Simulation summary

Q: What does r²SCAN give for InCa3N3 (Cmcm)?
A: The highest polar longitudinal frequency is 608 cm-1.

Task: estimate the r2SCAN+SOC result for Co2YGeP (I4mm).
Answer: spin magnetisation 0.22 T

Task: estimate the r²SCAN result for Co3V4Sc2C3 (C2/c).
Answer: energy of formation -0.46 eV/atom

Q: What does r²SCAN give for GaPdLiO4 (Imma)?
A: The bulk modulus is 133 GPa.